## Y3Ir2Al9 (Immm, orthorhombic)
DFT-r2SCAN results
volume of the conventional unit cell (28 atoms): 508.8 Å³

## CoPtNi2Al4 (I4mm, tetragonal)
HISS results
cell volume V (Z = 2): 194.7 Å³

## LaPtSn2Si (I4mm, tetragonal)
r²SCAN+SOC results
cell volume (10 atoms): 229.3 Å³

## CuAlTe2 (P-4m2, tetragonal)
SCAN+rVV10 results
conventional cell volume: 107.0 Å³
number of formula units Z: 1
volume per atom: 26.74 Å³

## OsSi2 (Cmce, orthorhombic)
DFT-r2SCAN results
unit cell volume (48 atoms): 677.8 Å³

## CrSnF4 (C2/c, monoclinic)
r²SCAN+U results
unit cell volume (24 atoms): 350.9 Å³

## ordered W0.5Mo0.5O3 (R3m, rhombohedral)
DFT-PBEsol results
unit-cell volume (hexagonal axes): 335.6 Å³
number of atoms in the cell: 24

## Sn4SeS3C4N4F4 (Pm, monoclinic)
r²SCAN+rVV10 results
cell volume V (20 atoms): 391.2 Å³

## GeSi3 (P3m1)
SevenNet-0 (machine-learned potential) results
cell volume (4 atoms): 85.12 Å³

## InGa2Al3As6 (P3m1, trigonal)
DFT-HSE06 results
volume of the unit cell: 284.5 Å³
number of atoms in the cell: 12
volume per atom: 23.71 Å³

## Cd6InSb (I4/mmm, tetragonal)
DFT (LDA) results
unit cell volume: 351.8 Å³
number of formula units Z: 2

## Ti2Ir5Mn (Amm2, orthorhombic)
DFT-PBEsol results
volume of the unit cell (Z = 2): 223.5 Å³

## MoAu3Ni (C2/c, monoclinic)
DFT-PBEsol results
unit cell volume (Z = 4): 306.8 Å³
volume per atom: 15.34 Å³

## KNaTiF6 (P312)
WC results
unit cell volume: 152.2 Å³
number of formula units Z: 1

## ScRh3Co3Ge4 (P-6m2, hexagonal)
DFT-PBE results
conventional cell volume (11 atoms): 157.4 Å³

## K2RuO2F4 (C2/m)
DFT-PBEsol results
remark: doubtful: two programs disagree under PBEsol
volume of the conventional unit cell: 255.7 Å³
number of formula units Z: 2

## Ti2CSb2 (R-3m, rhombohedral)
r²SCAN+rVV10 results
volume of the unit cell (hexagonal axes): 281.1 Å³
number of formula units Z: 3

## ordered Mg0.25Cd0.75Te (I-42m, tetragonal)
DFT-PBEsol results
unit cell volume (16 atoms): 543.2 Å³

## Ni2SnPbO6 (R3, rhombohedral)
r²SCAN+rVV10 results
unit-cell volume (hexagonal axes): 340.9 Å³
number of atoms in the cell: 30

## Na9AsTe3 (Pm-3m, cubic)
PET-OMat-S (machine-learned potential) results
unit cell volume (Z = 1): 389.0 Å³

## RhNiCu (P3m1, trigonal)
optB88-vdW results
unit-cell volume (3 atoms): 37.55 Å³

## Ba2IrO6 (Fm-3m, cubic)
DFT-r2SCAN results
cell volume V: 546.5 Å³
number of formula units Z: 4

## BaIrTe3 (P4/nmm, tetragonal)
DFT-r2SCAN results
unit cell volume: 327.3 Å³
number of formula units Z: 2

## SnTe3 (P4/mmm, tetragonal)
DFT-r2SCAN results
unit-cell volume: 129.4 Å³
number of atoms in the cell: 4

## TiZr2Ru4Ge2Si2 (Immm, orthorhombic)
DFT-r2SCAN results
volume of the unit cell: 346.3 Å³
number of atoms in the cell: 22

## NdMnO3 (Pnma)
PBE+U results
cell volume: 249.0 Å³
number of atoms in the cell: 20

## LaPS (Pnma)
DFT-r2SCAN results
unit-cell volume (24 atoms): 560.6 Å³
volume per atom: 23.36 Å³

## Rb2Co2O5 (C2/m)
r²SCAN+U results
unit-cell volume (Z = 4): 634.3 Å³

## β-GaS
PBE+D3(BJ) results
unit cell volume: 171.8 Å³
number of atoms in the cell: 8

## FrMnCmSe3 (Cmcm, orthorhombic)
r²SCAN+rVV10 results
unit cell volume: 763.4 Å³
number of atoms in the cell: 24

## Ba3Mg3In2Ga (P-62m, hexagonal)
SevenNet-0 (machine-learned potential) results
conventional cell volume (9 atoms): 297.0 Å³

## LiSr2RuO6 (I4/m, tetragonal)
DFT-HSE06 results
unit-cell volume (Z = 2): 238.5 Å³